First-principles data

- monoclinic MnPd₈Au₂ (C2/m, No. 12): r2SCAN + SOC hardness parameter κ 1.20, upper limit of the energy product 38 kJ/m³, spin magnetization μ₀M 0.44 T